crystal  space group  system  method  remark  result
Ca3Mn(SO4)2(OH)6·3H2O  P63/mmc  -  r2SCAN+U  -  net magnetic moment μ 0.00 μB/atom
a-Ta16.8Al5.5Nb4.9Hf3.4O69.4  -  -  r2SCAN+rVV10  a learned potential made the glass  300 K min. thermal conductivity (Cahill-Pohl) 0.79 W/(m·K); κ_min (Cahill-Pohl, high-T limit) 0.85 W/(m·K); longitudinal speed of sound 4.11 km/s; shear-wave velocity V_S 2.29 km/s
MgS  R3m  -  r2SCAN  signs depend on the cell's orientation  electronic contribution to the electro-optic coefficient r33 0.01 pm/V; electronic contribution to the electro-optic coefficient r13 0.18 pm/V; electronic contribution to the electro-optic coefficient r51 0.18 pm/V; electronic contribution to the electro-optic coefficient r22 -0.07 pm/V
V47MgN24  Cm  -  r2SCAN  -  cell volume per atom 10.4 Å^3/atom
Al2Li3H9  P63/m  (10-10) facet  band alignment in G0W0 (on r2SCAN's bands)  -  E_vac − E_VBM (G0W0, lowest-energy surface) 7.13 eV; G0W0 electron affinity of the most stable surface 0.76 eV
GaAg5Pd2  Pbam  -  r2SCAN  -  interband contribution to ε_2 at 0.5 eV 121; interband contribution to ε_2 at 0.75 eV 78; interband contribution to ε_2 at 1 eV 45; interband contribution to ε_2 at 1.25 eV 27; interband contribution to ε_2 at 1.5 eV 16; interband contribution to ε_2 at 2 eV 8.1
PtAu2Sn6  P-31m  -  r2SCAN  -  interband contribution to ε_2 at 3 eV 11; interband contribution to ε_2 at 5 eV 4.6
Bi2SeS2  R-3m  -  derived from AMSET without the carriers' screening of phonons (r2SCAN's bands fitted to HSE06's, with spin-orbit coupling), and from the phonons' Boltzmann equation (r2SCAN+D4)  -  maximum p-type thermoelectric figure of merit at 600 K (κ_L scaled from 300 K) 0.604
AuAgMg2  Fm-3m  -  r2SCAN  metallic, and in good metals electrons carry most of the heat  Wiedemann–Franz estimate of κ_e at room temperature 160 W/(m·K); K/μ 2.45; longitudinal speed of sound 3.92 km/s; speed of sound (transverse waves) 2.02 km/s; average elastic wave velocity v_m 2.26 km/s; Debye temperature T_D 258 K; minimum phonon thermal conductivity 0.65 W/(m·K)
Au2Pd  Immm  (010) facet  r2SCAN  -  surface energy γ 1.32 J/m^2
Li2C2O2N8·4H2O  P-1  -  r2SCAN+rVV10  -  energy above the convex hull 313 meV/atom; cohesive energy per atom 4.17 eV per atom; calculated density 1.85 g/cm^3
TaInO3  C2/m  holes in the valence band  r2SCAN + spin-orbit coupling  -  peak relaxation-time-normalized power factor at room temperature 16 ×10¹⁰ W/(m K² s); peak relaxation-time-normalized power factor at 600 K 24 ×10¹⁰ W/(m K² s); peak relaxation-time-normalized power factor at 900 K 27 ×10¹⁰ W/(m K² s)